Simulation summary

compound & symmetry & functional & result \\
\hline
Rb4MgF6 & R-3c & r2SCAN & root-mean-square displacement of rubidium along the c axis at 298 K 0.134 Å; u$_{rms}$,⊥c(Rb, 298 K) 0.140 Å; root-mean-square displacement of magnesium along the c axis at 298 K 0.096 Å; u$_{rms}$,⊥c(Mg, 298 K) 0.105 Å; root-mean-square displacement of fluorine along the c axis at 298 K 0.123 Å; u$_{rms}$,⊥c(F, 298 K) 0.129 Å \\
SrCdB$_2$O$_5$ & C2/c, No. 15 & r2SCAN & rms displacement u$_{rms}$ of Sr along [100] at T = 298 K 0.089 Å; Sr rms displacement from equilibrium along b, ⟨u_b²⟩^(1/2), at 298 K 0.086 Å; root-mean-square displacement of strontium along the c axis at 298 K 0.091 Å; rms displacement u$_{rms}$ of Cd along [100] at T = 298 K 0.089 Å; Cd rms displacement from equilibrium along b, ⟨u_b²⟩^(1/2), at 298 K 0.081 Å; root-mean-square displacement of cadmium along the c axis at 298 K 0.084 Å \\
LaUO$_2$Cl$_2$ & P4mm, No. 99 & r2SCAN+U & root-mean-square displacement of lanthanum along the c axis at 298 K 0.080 Å; u$_{rms}$,⊥c(La, 298 K) 0.075 Å; root-mean-square displacement of uranium along the c axis at 298 K 0.076 Å; u$_{rms}$,⊥c(U, 298 K) 0.078 Å; root-mean-square displacement of oxygen along the c axis at 298 K 0.094 Å; u$_{rms}$,⊥c(O, 298 K) 0.089 Å \\
Ag6V2O5(AsO4)2 & C2/c & r2SCAN & rms displacement u$_{rms}$ of Ag along [100] at T = 298 K 0.150 Å; Ag rms displacement from equilibrium along b, ⟨u_b²⟩^(1/2), at 298 K 0.154 Å; root-mean-square displacement of silver along the c axis at 298 K 0.184 Å; rms displacement u$_{rms}$ of V along [100] at T = 298 K 0.090 Å; V rms displacement from equilibrium along b, ⟨u_b²⟩^(1/2), at 298 K 0.111 Å; root-mean-square displacement of vanadium along the c axis at 298 K 0.104 Å \\
Sr$_7$Zr(BO$_3$)$_6$ & R$\bar{3}$, No. 148 & r2SCAN & root-mean-square displacement of oxygen along the c axis at 298 K 0.104 Å; u$_{rms}$,⊥c(O, 298 K) 0.112 Å \\
CrSnVO$_6$ & P4$_2$nm, No. 102 & r2SCAN+U & root-mean-square displacement of oxygen along the c axis at 298 K 0.065 Å; u$_{rms}$,⊥c(O, 298 K) 0.074 Å \\
lithium tetraborate & I4$_1$cd, No. 110 & r2SCAN & root-mean-square displacement of lithium along the c axis at 298 K 0.141 Å; u$_{rms}$,⊥c(Li, 298 K) 0.125 Å; root-mean-square displacement of boron along the c axis at 298 K 0.087 Å; u$_{rms}$,⊥c(B, 298 K) 0.075 Å; root-mean-square displacement of oxygen along the c axis at 298 K 0.101 Å; u$_{rms}$,⊥c(O, 298 K) 0.082 Å \\
CaMgGeO$_4$ olivine & - & r2SCAN & rms displacement u$_{rms}$ of Ge along [100] at T = 298 K 0.073 Å; Ge rms displacement from equilibrium along b, ⟨u_b²⟩^(1/2), at 298 K 0.070 Å; root-mean-square displacement of germanium along the c axis at 298 K 0.058 Å; rms displacement u$_{rms}$ of O along [100] at T = 298 K 0.086 Å; O rms displacement from equilibrium along b, ⟨u_b²⟩^(1/2), at 298 K 0.082 Å; root-mean-square displacement of oxygen along the c axis at 298 K 0.076 Å \\
tetragonal Ba$_2$YCu$_3$O$_6$ & - & r2SCAN & root-mean-square displacement of oxygen along the c axis at 298 K 0.106 Å; u$_{rms}$,⊥c(O, 298 K) 0.088 Å \\
Cu2FeAlO4 & P-3m1 & r2SCAN+U & root-mean-square displacement of copper along the c axis at 298 K 0.058 Å; u$_{rms}$,⊥c(Cu, 298 K) 0.112 Å; root-mean-square displacement of iron along the c axis at 298 K 0.082 Å; u$_{rms}$,⊥c(Fe, 298 K) 0.062 Å; root-mean-square displacement of aluminum along the c axis at 298 K 0.066 Å; u$_{rms}$,⊥c(Al, 298 K) 0.060 Å \\
Ra2PbO4 & I4/mmm & r2SCAN & root-mean-square displacement of radium along the c axis at 298 K 0.077 Å; u$_{rms}$,⊥c(Ra, 298 K) 0.097 Å; root-mean-square displacement of lead along the c axis at 298 K 0.070 Å; u$_{rms}$,⊥c(Pb, 298 K) 0.062 Å; root-mean-square displacement of oxygen along the c axis at 298 K 0.114 Å; u$_{rms}$,⊥c(O, 298 K) 0.120 Å \\
SrPtIn$_2$ & Cmcm, No. 63 & r2SCAN & rms displacement u$_{rms}$ of Sr along [100] at T = 298 K 0.106 Å; Sr rms displacement from equilibrium along b, ⟨u_b²⟩^(1/2), at 298 K 0.096 Å; root-mean-square displacement of strontium along the c axis at 298 K 0.111 Å; rms displacement u$_{rms}$ of Pt along [100] at T = 298 K 0.089 Å; Pt rms displacement from equilibrium along b, ⟨u_b²⟩^(1/2), at 298 K 0.096 Å; root-mean-square displacement of platinum along the c axis at 298 K 0.090 Å \\
KGd$_2$CuS$_4$ & Cmcm, No. 63 & r2SCAN & rms displacement u$_{rms}$ of Cu along [100] at T = 298 K 0.116 Å; Cu rms displacement from equilibrium along b, ⟨u_b²⟩^(1/2), at 298 K 0.116 Å; root-mean-square displacement of copper along the c axis at 298 K 0.099 Å; rms displacement u$_{rms}$ of S along [100] at T = 298 K 0.086 Å; S rms displacement from equilibrium along b, ⟨u_b²⟩^(1/2), at 298 K 0.095 Å; root-mean-square displacement of sulfur along the c axis at 298 K 0.100 Å \\
Mg$_3$Fe$_2$O$_7$ & Cmc2$_1$, No. 36 & r2SCAN+U & rms displacement u$_{rms}$ of Mg along [100] at T = 298 K 0.088 Å; Mg rms displacement from equilibrium along b, ⟨u_b²⟩^(1/2), at 298 K 0.079 Å; root-mean-square displacement of magnesium along the c axis at 298 K 0.077 Å; rms displacement u$_{rms}$ of Fe along [100] at T = 298 K 0.062 Å; Fe rms displacement from equilibrium along b, ⟨u_b²⟩^(1/2), at 298 K 0.060 Å; root-mean-square displacement of iron along the c axis at 298 K 0.065 Å \\
Li$_2$CoGeS$_4$ & Pc, No. 7 & r2SCAN & rms displacement u$_{rms}$ of Li along [100] at T = 298 K 0.147 Å; Li rms displacement from equilibrium along b, ⟨u_b²⟩^(1/2), at 298 K 0.145 Å; root-mean-square displacement of lithium along the c axis at 298 K 0.142 Å; rms displacement u$_{rms}$ of Co along [100] at T = 298 K 0.106 Å; Co rms displacement from equilibrium along b, ⟨u_b²⟩^(1/2), at 298 K 0.103 Å; root-mean-square displacement of cobalt along the c axis at 298 K 0.104 Å \\
KZnAs & P$\bar{6}$m2, No. 187 & r2SCAN+rVV10 & root-mean-square displacement of potassium along the c axis at 298 K 0.128 Å; u$_{rms}$,⊥c(K, 298 K) 0.139 Å; root-mean-square displacement of zinc along the c axis at 298 K 0.115 Å; u$_{rms}$,⊥c(Zn, 298 K) 0.101 Å; root-mean-square displacement of arsenic along the c axis at 298 K 0.152 Å; u$_{rms}$,⊥c(As, 298 K) 0.092 Å \\